Q: What does r2SCAN+rVV10 give for Sr2Sb [I4/mmm]?
A: The states at the Fermi level per eV per atom of its element (Sr 4d) is 0.27, the states at the Fermi level per eV per atom of its element (Sb 5s) is 0.006 and the states at the Fermi level per eV per atom of its element (Sb 5p) is 0.046.

Q: What does r2SCAN give for Pd8GeTe2 [C2/m]?
A: The states at the Fermi level per eV per atom of its element (Pd 4d) is 0.27, the states at the Fermi level per eV per atom of its element (Ge 4s) is 0.072, the states at the Fermi level per eV per atom of its element (Ge 4p) is 0.30, the states at the Fermi level per eV per atom of its element (Te 5s) is 0.051 and the states at the Fermi level per eV per atom of its element (Te 5p) is 0.49.

Q: What does r2SCAN give for YHfNi2 [P4/mmm]?
A: The states at the Fermi level per eV per atom of its element (Y 4d) is 0.93, the states at the Fermi level per eV per atom of its element (Hf 5d) is 0.78 and the states at the Fermi level per eV per atom of its element (Ni 3d) is 0.52.

Task: estimate the r2SCAN result for LaSc2Zn9 [R-3m].
Answer: states at the Fermi level per eV per atom of its element (La 5d) 1.05, states at the Fermi level per eV per atom of its element (La 4f) 0.11, states at the Fermi level per eV per atom of its element (Sc 3d) 1.73 and states at the Fermi level per eV per atom of its element (Zn 3d) 0.013

Q: What does r2SCAN+rVV10 give for Sn2PTe [R-3m]?
A: The states at the Fermi level per eV per atom of its element (Sn 5s) is 0.22, the states at the Fermi level per eV per atom of its element (Sn 5p) is 0.22, the states at the Fermi level per eV per atom of its element (P 3p) is 0.50, the states at the Fermi level per eV per atom of its element (Te 5s) is 0.016 and the states at the Fermi level per eV per atom of its element (Te 5p) is 0.52.

Task: estimate the r2SCAN result for Ti4Ni15Sb [P4/mmm].
Answer: states at the Fermi level per eV per atom of its element (Ti 3d) 0.25, states at the Fermi level per eV per atom of its element (Ni 3d) 0.28, states at the Fermi level per eV per atom of its element (Sb 5s) 0.009 and states at the Fermi level per eV per atom of its element (Sb 5p) 0.86

Task: estimate the r2SCAN result for Sc5MgPt4 [P4/mmm].
Answer: states at the Fermi level per eV per atom of its element (Sc 3d) 0.63 and states at the Fermi level per eV per atom of its element (Pt 5d) 0.20

Task: estimate the r2SCAN result for Sc3Co8Ga [R3m].
Answer: states at the Fermi level per eV per atom of its element (Sc 3d) 0.44, states at the Fermi level per eV per atom of its element (Co 3d) 1.14, states at the Fermi level per eV per atom of its element (Ga 4s) 0.029 and states at the Fermi level per eV per atom of its element (Ga 4p) 0.50